Calculated properties

Within r2SCAN+U, Mg(VO)<sub>2</sub>(PO<sub>4</sub>)<sub>2</sub> (C2/m) is found to have an effective mass of holes in the b direction of 3.3 m₀ and a hole effective mass at 19° from the normal to the ab plane of 36 m₀.
Within r2SCAN+rVV10, Cs<sub>3</sub>Ca<sub>2</sub>CuCl<sub>9</sub> (C2/m) is found to have an effective mass of holes in the b direction of 3.4 m₀ and a hole eff. mass (22° from [10−1]) of 22 m₀.
Within r2SCAN, LiTi<sub>2</sub>N<sub>3</sub> (Immm) is found to have a hole effective mass along a of 0.17 m₀, an effective mass of holes in the b direction of 0.37 m₀ and a hole effective mass along c of 0.87 m₀.